[DFT (r2SCAN)] Y10RhAl3 [P63/mmc]: heat capacity at 50 K and constant volume = 139 J/(mol K), heat capacity at 100 K and constant volume = 259 J/(mol K), heat capacity at 200 K and constant volume = 322 J/(mol K), heat capacity at 298 K and constant volume = 336 J/(mol K), heat capacity at 600 K and constant volume = 346 J/(mol K), heat capacity at 1000 K and constant volume = 349 J/(mol K)
[DFT (r2SCAN)] MgNb4O10 [P1]: heat capacity at 50 K and constant volume = 27 J/(mol K), heat capacity at 100 K and constant volume = 98 J/(mol K), heat capacity at 200 K and constant volume = 216 J/(mol K), heat capacity at 298 K and constant volume = 279 J/(mol K), heat capacity at 600 K and constant volume = 345 J/(mol K), heat capacity at 1000 K and constant volume = 363 J/(mol K)
[DFT (r2SCAN)] SrBi2O6 [P-31m]: heat capacity at 50 K and constant volume = 40.5 J/(mol K), heat capacity at 100 K and constant volume = 86.4 J/(mol K), heat capacity at 200 K and constant volume = 146.7 J/(mol K), heat capacity at 298 K and constant volume = 180.0 J/(mol K), heat capacity at 600 K and constant volume = 211.5 J/(mol K), heat capacity at 1000 K and constant volume = 219.6 J/(mol K)
[r2SCAN+rVV10] RbSmTe2 [R-3m]: heat capacity at 50 K and constant volume = 59.2 J/(mol K), heat capacity at 100 K and constant volume = 86.0 J/(mol K), heat capacity at 200 K and constant volume = 96.0 J/(mol K), heat capacity at 298 K and constant volume = 98.0 J/(mol K), heat capacity at 600 K and constant volume = 99.2 J/(mol K), heat capacity at 1000 K and constant volume = 99.6 J/(mol K)
[r2SCAN+U] Sr2FeO3 [Immm]: heat capacity at 50 K and constant volume = 23.4 J/(mol K), heat capacity at 100 K and constant volume = 66.6 J/(mol K), heat capacity at 200 K and constant volume = 112.2 J/(mol K), heat capacity at 298 K and constant volume = 129.6 J/(mol K), heat capacity at 600 K and constant volume = 144.0 J/(mol K), heat capacity at 1000 K and constant volume = 147.6 J/(mol K)
[DFT (r2SCAN)] Eu2TiO5 [Pnma]: heat capacity at 50 K and constant volume = 25.6 J/(mol K), heat capacity at 100 K and constant volume = 68.8 J/(mol K), heat capacity at 200 K and constant volume = 128.8 J/(mol K), heat capacity at 298 K and constant volume = 158.4 J/(mol K), heat capacity at 600 K and constant volume = 187.2 J/(mol K), heat capacity at 1000 K and constant volume = 194.4 J/(mol K)
[r2SCAN+U] ZnMnSn2O6 [R3]: heat capacity at 50 K and constant volume = 29 J/(mol K), heat capacity at 100 K and constant volume = 80 J/(mol K), heat capacity at 200 K and constant volume = 155 J/(mol K), heat capacity at 298 K and constant volume = 195 J/(mol K), heat capacity at 600 K and constant volume = 233 J/(mol K), heat capacity at 1000 K and constant volume = 243 J/(mol K)
[r2SCAN+rVV10] ordered SrAgSb0.5P0.5 [P-6m2]: heat capacity at 50 K and constant volume = 35.4 J/(mol K), heat capacity at 100 K and constant volume = 58.2 J/(mol K), heat capacity at 200 K and constant volume = 69.6 J/(mol K), heat capacity at 298 K and constant volume = 72.3 J/(mol K), heat capacity at 600 K and constant volume = 74.1 J/(mol K), heat capacity at 1000 K and constant volume = 74.7 J/(mol K)
[DFT (r2SCAN)] ScV2Ga4 [I4/mmm]: heat capacity at 50 K and constant volume = 36.4 J/(mol K), heat capacity at 100 K and constant volume = 99.4 J/(mol K), heat capacity at 200 K and constant volume = 148.4 J/(mol K), heat capacity at 298 K and constant volume = 162.4 J/(mol K), heat capacity at 600 K and constant volume = 171.5 J/(mol K), heat capacity at 1000 K and constant volume = 173.6 J/(mol K)
[DFT (r2SCAN)] PtGeS [Pca21]: heat capacity at 50 K and constant volume = 13.2 J/(mol K), heat capacity at 100 K and constant volume = 36.3 J/(mol K), heat capacity at 200 K and constant volume = 59.7 J/(mol K), heat capacity at 298 K and constant volume = 67.2 J/(mol K), heat capacity at 600 K and constant volume = 72.9 J/(mol K), heat capacity at 1000 K and constant volume = 74.1 J/(mol K)
[DFT (r2SCAN)] LiCaN [Pnma]: heat capacity at 50 K and constant volume = 4.8 J/(mol K), heat capacity at 100 K and constant volume = 21.0 J/(mol K), heat capacity at 200 K and constant volume = 46.8 J/(mol K), heat capacity at 298 K and constant volume = 59.1 J/(mol K), heat capacity at 600 K and constant volume = 70.2 J/(mol K), heat capacity at 1000 K and constant volume = 73.2 J/(mol K)
[DFT (r2SCAN)] RhTe [P63/mmc]: heat capacity at 50 K and constant volume = 21.4 J/(mol K), heat capacity at 100 K and constant volume = 38.6 J/(mol K), heat capacity at 200 K and constant volume = 46.6 J/(mol K), heat capacity at 298 K and constant volume = 48.4 J/(mol K), heat capacity at 600 K and constant volume = 49.6 J/(mol K), heat capacity at 1000 K and constant volume = 49.8 J/(mol K)